DFT results

Br3 Sc1 (R-3) by r²SCAN+rVV10 => phonon entropy S_ph(50 K) 28.0 J/(mol K), phonon entropy S_ph(100 K) 68.0 J/(mol K), phonon entropy S_ph(200 K) 124.8 J/(mol K), phonon entropy S_ph(298 K) 162.0 J/(mol K), phonon entropy S_ph(600 K) 230.0 J/(mol K), phonon entropy S_ph(1000 K) 280.8 J/(mol K) [experimental value: standard entropy = 153.6 J/(mol K) (FeCl3 type, 298 K)]
O5 Pd2 Y2 (P42/m) by DFT (r2SCAN) => phonon entropy S_ph(50 K) 11.7 J/(mol K), phonon entropy S_ph(100 K) 46.8 J/(mol K), phonon entropy S_ph(200 K) 122.4 J/(mol K), phonon entropy S_ph(298 K) 187.2 J/(mol K), phonon entropy S_ph(600 K) 324.9 J/(mol K), phonon entropy S_ph(1000 K) 434.7 J/(mol K)
RbHf2Br9 (P2/c) by r²SCAN+rVV10 => phonon entropy S_ph(50 K) 132 J/(mol K), phonon entropy S_ph(100 K) 272 J/(mol K), phonon entropy S_ph(200 K) 455 J/(mol K), phonon entropy S_ph(298 K) 569 J/(mol K), phonon entropy S_ph(600 K) 775 J/(mol K), phonon entropy S_ph(1000 K) 928 J/(mol K)
Cr1 Mo1 O3 (R-3) by r²SCAN+U => phonon entropy S_ph(50 K) 2.5 J/(mol K), phonon entropy S_ph(100 K) 13.5 J/(mol K), phonon entropy S_ph(200 K) 45.5 J/(mol K), phonon entropy S_ph(298 K) 78.0 J/(mol K), phonon entropy S_ph(600 K) 151.0 J/(mol K), phonon entropy S_ph(1000 K) 211.5 J/(mol K)
C1 N1 Ti2 (R-3m) by DFT (r2SCAN) => phonon entropy S_ph(50 K) 0.8 J/(mol K), phonon entropy S_ph(100 K) 7.2 J/(mol K), phonon entropy S_ph(200 K) 30.4 J/(mol K), phonon entropy S_ph(298 K) 54.8 J/(mol K), phonon entropy S_ph(600 K) 112.0 J/(mol K), phonon entropy S_ph(1000 K) 160.0 J/(mol K)
α-VO(TeO3) (P21/c) by r²SCAN+U => phonon entropy S_ph(50 K) 7.2 J/(mol K), phonon entropy S_ph(100 K) 27.6 J/(mol K), phonon entropy S_ph(200 K) 73.2 J/(mol K), phonon entropy S_ph(298 K) 112.8 J/(mol K), phonon entropy S_ph(600 K) 201.6 J/(mol K), phonon entropy S_ph(1000 K) 273.6 J/(mol K)
Ge1 O6 Sr1 W1 (P312) by DFT (r2SCAN) => phonon entropy S_ph(50 K) 18.9 J/(mol K), phonon entropy S_ph(100 K) 53.1 J/(mol K), phonon entropy S_ph(200 K) 122.4 J/(mol K), phonon entropy S_ph(298 K) 181.8 J/(mol K), phonon entropy S_ph(600 K) 314.1 J/(mol K), phonon entropy S_ph(1000 K) 423.0 J/(mol K)
As1 Ba2 La1 O6 (Fm-3m) by DFT (r2SCAN) => phonon entropy S_ph(50 K) 24 J/(mol K), phonon entropy S_ph(100 K) 78 J/(mol K), phonon entropy S_ph(200 K) 173 J/(mol K), phonon entropy S_ph(298 K) 248 J/(mol K), phonon entropy S_ph(600 K) 403 J/(mol K), phonon entropy S_ph(1000 K) 526 J/(mol K)
C1b MnPtSb by DFT (r2SCAN) => phonon entropy S_ph(50 K) 14.1 J/(mol K), phonon entropy S_ph(100 K) 42.3 J/(mol K), phonon entropy S_ph(200 K) 85.5 J/(mol K), phonon entropy S_ph(298 K) 113.7 J/(mol K), phonon entropy S_ph(600 K) 164.7 J/(mol K), phonon entropy S_ph(1000 K) 202.8 J/(mol K)
Ca1 F8 Hf1 Li2 (I-4) by DFT (r2SCAN) => phonon entropy S_ph(50 K) 16 J/(mol K), phonon entropy S_ph(100 K) 59 J/(mol K), phonon entropy S_ph(200 K) 162 J/(mol K), phonon entropy S_ph(298 K) 252 J/(mol K), phonon entropy S_ph(600 K) 439 J/(mol K), phonon entropy S_ph(1000 K) 587 J/(mol K)
Eu1 Li1 O2 (Pnma) by DFT (r2SCAN) => phonon entropy S_ph(50 K) 6.8 J/(mol K), phonon entropy S_ph(100 K) 22.8 J/(mol K), phonon entropy S_ph(200 K) 58.4 J/(mol K), phonon entropy S_ph(298 K) 88.4 J/(mol K), phonon entropy S_ph(600 K) 150.8 J/(mol K), phonon entropy S_ph(1000 K) 200.0 J/(mol K)
Ag2GeS3 (Cmc21) by DFT (r2SCAN) => phonon entropy S_ph(50 K) 48.6 J/(mol K), phonon entropy S_ph(100 K) 99.0 J/(mol K), phonon entropy S_ph(200 K) 175.2 J/(mol K), phonon entropy S_ph(298 K) 228.0 J/(mol K), phonon entropy S_ph(600 K) 328.2 J/(mol K), phonon entropy S_ph(1000 K) 403.8 J/(mol K) [experimental value: standard entropy = 239.1 J/(mol K) (298 K, EMF)]
Rb2Al2Sb3 (C2/m) by r²SCAN+rVV10 => phonon entropy S_ph(50 K) 58.1 J/(mol K), phonon entropy S_ph(100 K) 132.3 J/(mol K), phonon entropy S_ph(200 K) 233.1 J/(mol K), phonon entropy S_ph(298 K) 298.2 J/(mol K), phonon entropy S_ph(600 K) 417.2 J/(mol K), phonon entropy S_ph(1000 K) 506.1 J/(mol K)
Ni2 O6 Sr1 Te1 (R3) by r²SCAN+U => phonon entropy S_ph(50 K) 12 J/(mol K), phonon entropy S_ph(100 K) 48 J/(mol K), phonon entropy S_ph(200 K) 129 J/(mol K), phonon entropy S_ph(298 K) 199 J/(mol K), phonon entropy S_ph(600 K) 350 J/(mol K), phonon entropy S_ph(1000 K) 471 J/(mol K)
O12 Sc1 Y7 (C2/c) by DFT (r2SCAN) => phonon entropy S_ph(50 K) 16 J/(mol K), phonon entropy S_ph(100 K) 78 J/(mol K), phonon entropy S_ph(200 K) 240 J/(mol K), phonon entropy S_ph(298 K) 386 J/(mol K), phonon entropy S_ph(600 K) 694 J/(mol K), phonon entropy S_ph(1000 K) 940 J/(mol K)
Ni1 O4 Pt1 Zn1 (Imma) by r²SCAN+U => phonon entropy S_ph(50 K) 7.0 J/(mol K), phonon entropy S_ph(100 K) 29.4 J/(mol K), phonon entropy S_ph(200 K) 80.5 J/(mol K), phonon entropy S_ph(298 K) 126.7 J/(mol K), phonon entropy S_ph(600 K) 231.0 J/(mol K), phonon entropy S_ph(1000 K) 315.7 J/(mol K)
As3 Sn4 (R-3m) by r²SCAN+rVV10 => phonon entropy S_ph(50 K) 49.0 J/(mol K), phonon entropy S_ph(100 K) 128.8 J/(mol K), phonon entropy S_ph(200 K) 236.6 J/(mol K), phonon entropy S_ph(298 K) 303.8 J/(mol K), phonon entropy S_ph(600 K) 424.2 J/(mol K), phonon entropy S_ph(1000 K) 513.1 J/(mol K)
TiP-type HfAs by DFT (r2SCAN) => phonon entropy S_ph(50 K) 8.0 J/(mol K), phonon entropy S_ph(100 K) 24.8 J/(mol K), phonon entropy S_ph(200 K) 52.2 J/(mol K), phonon entropy S_ph(298 K) 70.4 J/(mol K), phonon entropy S_ph(600 K) 104.2 J/(mol K), phonon entropy S_ph(1000 K) 129.6 J/(mol K)
quartz-type BPO4 (P3121) by DFT (r2SCAN) => phonon entropy S_ph(50 K) 2.4 J/(mol K), phonon entropy S_ph(100 K) 12.0 J/(mol K), phonon entropy S_ph(200 K) 37.8 J/(mol K), phonon entropy S_ph(298 K) 64.2 J/(mol K), phonon entropy S_ph(600 K) 133.8 J/(mol K), phonon entropy S_ph(1000 K) 199.8 J/(mol K)
Li1 Rh1 S4 (P21/c) by DFT (r2SCAN) => phonon entropy S_ph(50 K) 5.4 J/(mol K), phonon entropy S_ph(100 K) 27.6 J/(mol K), phonon entropy S_ph(200 K) 84.0 J/(mol K), phonon entropy S_ph(298 K) 131.4 J/(mol K), phonon entropy S_ph(600 K) 226.8 J/(mol K), phonon entropy S_ph(1000 K) 301.2 J/(mol K)
Li1 O4 Rb1 S1 (P21/c) by DFT (r2SCAN) => phonon entropy S_ph(50 K) 23.1 J/(mol K), phonon entropy S_ph(100 K) 59.5 J/(mol K), phonon entropy S_ph(200 K) 114.1 J/(mol K), phonon entropy S_ph(298 K) 157.5 J/(mol K), phonon entropy S_ph(600 K) 252.7 J/(mol K), phonon entropy S_ph(1000 K) 334.6 J/(mol K)
Cu1 Si1 Tm1 (P63/mmc) by DFT (r2SCAN) => phonon entropy S_ph(50 K) 11.4 J/(mol K), phonon entropy S_ph(100 K) 35.7 J/(mol K), phonon entropy S_ph(200 K) 74.4 J/(mol K), phonon entropy S_ph(298 K) 101.1 J/(mol K), phonon entropy S_ph(600 K) 151.2 J/(mol K), phonon entropy S_ph(1000 K) 189.0 J/(mol K)
Br2 Ce1 Se2 (C2/m) by r²SCAN+rVV10 => phonon entropy S_ph(50 K) 44.0 J/(mol K), phonon entropy S_ph(100 K) 100.0 J/(mol K), phonon entropy S_ph(200 K) 174.5 J/(mol K), phonon entropy S_ph(298 K) 221.5 J/(mol K), phonon entropy S_ph(600 K) 307.0 J/(mol K), phonon entropy S_ph(1000 K) 370.5 J/(mol K)
Ba2 O10 P2 U1 (P-1) by DFT (r2SCAN) => phonon entropy S_ph(50 K) 40 J/(mol K), phonon entropy S_ph(100 K) 112 J/(mol K), phonon entropy S_ph(200 K) 237 J/(mol K), phonon entropy S_ph(298 K) 333 J/(mol K), phonon entropy S_ph(600 K) 543 J/(mol K), phonon entropy S_ph(1000 K) 720 J/(mol K)